r2SCAN meta-GGA gives Ag2AuPS4 (space group Fmm2) an E_above_hull of 59 meV per atom, a cohesive energy per atom of 3.22 eV atom⁻¹, a ρ_calc of 5.32 g cm⁻³ and an energy of formation including the spin-orbit interaction of -0.169 eV atom⁻¹.